Simulation summary

Formula  Space group  Case  Functional  Remark  Result  observed
Ba3Sb2  P-3m1  at 600 K  r2SCAN+rVV10  -  frequency at 50% cumulative lattice thermal conductivity for 100 nm grains 35 cm^-1; frequency at 90% cumulative lattice thermal conductivity for 100 nm grains 91 cm^-1  -
K2SnBr6  P4/mnc  -  r2SCAN+rVV10  -  density ρ 3.93 g/cm3  K2SnBr6 (phase not stated): density = 3.783 g/cm³
gamma TiAl(101) surface  -  -  r²SCAN  -  γ_surf 1.7 J m-2  -
LaYO2(CN2)  Pbam  -  r2SCAN+rVV10  -  density ρ 5.24 g/cm3; energy above the convex hull of competing phases 33 meV per atom; cohesive energy (E_coh) 6.87 eV atom⁻¹  -
CaDyLuTa2WN6  C2221  -  r²SCAN  -  enthalpy of formation -1.5 eV atom⁻¹  -
V2Ni9Si  P4/mmm  -  r²SCAN  -  PDOS(EF) of vanadium 3d orbitals per eV per atom of V 2.02; PDOS(EF) of nickel 3d orbitals per eV per atom of Ni 0.54; PDOS(EF) of silicon 3p orbitals per eV per atom of Si 0.42  -
Sc5Pd4Ga  P4/mmm  -  r²SCAN  -  optical absorption per unit volume of a small spherical particle in water between 400 and 700 nm 27 μm²/μm³; optical absorption per unit volume of a small spherical particle in water between 700 and 1350 nm 7.1 μm²/μm³  -
HgInSeBr  P3m1  -  r2SCAN+rVV10  -  energy above the ground-state hull 61 meV per atom; cohesive energy (E_coh) 2.47 eV atom⁻¹; density ρ 6.57 g/cm3; SOC-corrected formation energy -0.573 eV atom⁻¹  -
ScZrS  P4/nmm  -  r²SCAN  -  DOS at the Fermi level 0.79 per eV per atom  -
Fr2NaCoF6  C2/m  -  r2SCAN+U  -  mean Bader charge on francium atoms 0.94 e; mean Bader charge on sodium atoms 0.90 e; mean Bader charge on cobalt atoms 1.97 e; mean Bader charge on fluorine atoms -0.79 e  -
C4H10N2O4  P212121  -  r2SCAN+D3(BJ)  -  average electron effective mass 3.13 m_e  -
C6H3N2SBr  P-1  -  r2SCAN+rVV10  -  energy above the ground-state hull 332 meV per atom; cohesive energy (E_coh) 5.07 eV atom⁻¹; density ρ 2.18 g/cm3  -
VOF2  P1  -  r2SCAN+U  -  net magnetic moment μ 0.0 μB per atom  -
Al2SeS  R3m  -  G0W0 with spin-orbit coupling  -  calculated bandgap 2.9 eV  -
C6H5IN2  P-1  at 4 GPa  r2SCAN+D3(BJ)  -  average electron effective mass 1.24 m_e  -
bcc Cr  -  -  vdW-DF3-opt2  -  calculated bandgap 0.0 eV  band gap = 0 eV (bcc, a metal, no gap)
RbLiPdCl6  P312  -  r2SCAN+rVV10  -  energy above the ground-state hull 77 meV per atom; cohesive energy (E_coh) 2.97 eV atom⁻¹; density ρ 2.76 g/cm3  -
CaBe2Ge2-type LaNi2As2  -  -  r²SCAN  -  calculated bandgap 0.0 eV  -
Mg3La3PdIn2  -  (10-10) surface slab, roughly 13 angstroms thick, using the ordered phase's crystallographic axes, outermost indium atoms replaced by aluminum  r²SCAN  -  calculated bandgap 0.0 eV  -
Be5Te4S  Cc  -  a thermal average over PBEsol's bands (fitted to HSE06's, with spin-orbit coupling)  -  valence-band conductivity effective mass based on HSE06 bands 0.518 m_e  -
YAg2BiS4  P2/m  -  r²SCAN  -  energy above the ground-state hull 26 meV per atom; cohesive energy (E_coh) 3.91 eV atom⁻¹; density ρ 6.09 g/cm3; SOC-corrected formation energy -0.875 eV atom⁻¹  -
aragonite (CaCO3)  -  lithium atom occupying a calcium lattice site (LiCa)  r2SCAN with HSE06 band edges  further charges may be stable  acceptor ionization energy (1-/0) 1.72 eV; (1-/0) defect level below the bottom of the conduction band 4.50 eV  -
IrSbP  P21/c  +1.6% biaxial strain in the (001) plane, other dimensions held  r²SCAN  -  average electron effective mass 0.46 m_e  -
Ba2Zn3InGa4  P-4m2  -  r²SCAN  -  shear modulus 34.4 GPa; elastic modulus (E) 84.5 GPa; Poisson's ratio (μ) 0.23; density ρ 6.28 g/cm3; bulk modulus 51.9 GPa; universal anisotropy index A^U 0.43  -
Zn2Ni3O8  C2/m  evaluated at temperature T = 300 K  r2SCAN+U  -  frequency at 50% cumulative lattice thermal conductivity for 100 nm grains 95 cm^-1; frequency at 90% cumulative lattice thermal conductivity for 100 nm grains 293 cm^-1  -
P-3m1 SiTe2(10-10) on P-1 HfZrO4(101) [baddeleyite (-101)], fit 2  -  -  r2SCAN+rVV10  -  d_min (film–substrate) 1.61 Å; interfacial dipole -0.0332 eV  -
cubic Al(111)/rhombohedral RbDyS2(10-14)  -  -  r2SCAN+rVV10  this method failed a lab check: work of separation  W_sep 0.574 J m-2  -
α-Al2O3  R-3c  Ga on Al's site next to a vacancy of O  HSE06  -  (0/2+) defect level above the top of the valence band 3.23 eV; (0/2+) defect level below the bottom of the conduction band 4.88 eV; acceptor ionization energy (1-/0) 7.17 eV; (1-/0) defect level below the bottom of the conduction band 0.94 eV; (2-/1-) defect level above the top of the valence band 7.32 eV; (2-/1-) defect level below the bottom of the conduction band 0.78 eV  -
AlVMoO7  Pnma  -  r²SCAN  -  electric field gradient (EFG) Vzz at aluminum nuclei 0.31 ×10²¹ V/m²; asymmetry parameter of the electric field gradient at Al 0.96; Al NQCC (absolute value) 1.09 MHz; max. NQR freq. (Al) 0.291 MHz; electric field gradient (EFG) Vzz at vanadium nuclei 3.50 ×10²¹ V/m²; asymmetry parameter of the electric field gradient at V 0.83  -
ZnMoO4  P-1  -  GGA-PBE  -  ε∞ 3.61  -
BaCaGe  P4/nmm  evaluated at temperature T = 300 K  r²SCAN  -  frequency at which the normalised accumulated lattice thermal conductivity reaches 50% 51 cm^-1; frequency at which the normalised accumulated lattice thermal conductivity reaches 90% 173 cm^-1  -
MgRh4Zn3  R-3m  -  r²SCAN  -  average Bader volume of Mg 4.9 Å3; average Bader volume of Rh 17.8 Å3; average Bader volume of Zn 10.9 Å3  -